Bi2Te2S (space group R3m) was studied in r²SCAN+rVV10, where its first moment of the normalized bismuth partial phonon density of states equals 70 cm⁻¹, its first moment of the normalized tellurium partial phonon density of states equals 96 cm⁻¹ and its first moment of the normalized sulfur partial phonon density of states equals 173 cm⁻¹.

barium platinum nitride (Ba6PtN) (space group P-31m) was studied in r²SCAN+rVV10, where its Ba 5d PDOS at EF (states/eV/Ba atom) equals 0.51, its Pt 5d PDOS at EF (states/eV/Pt atom) equals 0.047 and its N 2p PDOS at EF (states/eV/N atom) equals 0.24.

P-type conduction in AsP3 (space group Cm) was studied in HSE06+SOC, where its thermopower S with 1e+18 carriers/cm³ at room temperature equals 510 μV/K, its thermopower S with 1e+19 carriers/cm³ at room temperature equals 312 μV/K, its thermopower S with 1e+20 carriers/cm³ at room temperature equals 128 μV/K and its thermopower S with 1e+21 carriers/cm³ at room temperature equals 24 μV/K.

strontium copper zinc germanide (SrCuZnGe2) (space group I-4m2) was studied in r2SCAN, where its shear elastic modulus equals 48.5 GPa, its elastic modulus (E) equals 119 GPa, its ν equals 0.23, its density equals 6.27 g/cm³, its bulk modulus equals 72.8 GPa and its universal anisotropy index (5G_V/GR + KV/KR − 6) equals 0.13.

The (110) facet of magnesium tantalum nitride (Mg2TaN3) (space group C2/c) (terminated by MgN over Mg, from the bulk band edges) was studied in r2SCAN, where its surface electron affinity χ equals 2.3 eV.

molybdenum boride (MoB3) (space group R-3m) was studied in r2SCAN, where its CIE 1976 lightness equals 73, its colour parameter a* equals 1, its b* (CIELAB color) equals -7 and its colour coordinate C* (CIELAB) equals 7.

non-crystalline (SiO2)0.86(GeO2)0.14 was studied in r²SCAN+rVV10 (remark: a learned potential made the glass; this method failed its lab check; its conductivities tend to be low), where its κ at room temperature in the Allen-Feldman model equals 0.858 W/(m K) and its 300 K thermal diffusivity equals 0.504 mm²/s.

La4Mg3Ni2 intermetallic (space group P2/m) was studied in r2SCAN, where its heat of formation equals -0.2 eV/atom.

Ti3Mo2Au intermetallic (space group P4/mmm) was studied in r2SCAN, where its ε2 at 0.5 eV excluding the intraband (Drude) term equals 87, its ε2 at 0.75 eV excluding the intraband (Drude) term equals 71, its ε2 at 1 eV excluding the intraband (Drude) term equals 54, its ε2 at 1.25 eV excluding the intraband (Drude) term equals 37, its ε2 at 1.5 eV excluding the intraband (Drude) term equals 28 and its ε2 at 2 eV excluding the intraband (Drude) term equals 23.

Fr2MnFe(CN)6 (space group Fm-3m) was studied in r2SCAN, where its mean Bader charge on francium atoms equals 0.92 e, its mean Bader charge on manganese atoms equals 1.60 e, its mean Bader charge on iron atoms equals 1.04 e, its mean Bader charge on carbon atoms equals 0.81 e and its mean Bader charge on nitrogen atoms equals -1.56 e.

Within PBEsol+SOC, bixbyite-type Ni2O3 is found to have an electronic DOS in a window of about ±0.4 eV centered on the Fermi energy of 0.724 states/eV per atom and a maximum site-projected spin moment of 0.006 μB.

Li4NiGeO6 (space group C2) was studied in HSE06, where its calculated bandgap equals 3.2 eV.

cesium titanium oxide (Cs2Ti4O9) (space group C2/m) was studied in HSE06, where its calculated bandgap equals 4.8 eV.

Within r²SCAN+rVV10 with HSE06 band edges, interstitial Te in Cd3TeS2 (space group Fdd2) is found to have a (+2/+1) charge transition level above the VBM of 0.26 eV and a (+2/+1) charge transition level below the CBM of 1.42 eV.

Within r²SCAN with HSE06 band edges, O vacancy in Mg4ZnO5 (space group C2/m) (site 4i at 0.4 0 0.1) (remark: further charges may be stable) is found to have a (+2/+1) charge transition level above the VBM of 2.54 eV, a (+2/+1) charge transition level below the CBM of 2.86 eV, a (+1/0) charge transition level above the VBM of 3.05 eV and a (+1/0) charge transition level below the CBM of 2.35 eV.

Within BEEF-vdW, CdNbPt2 intermetallic (space group P4/mmm) is found to have a softest optical mode frequency at q = 0 (negative if unstable) of 80.90 cm⁻¹.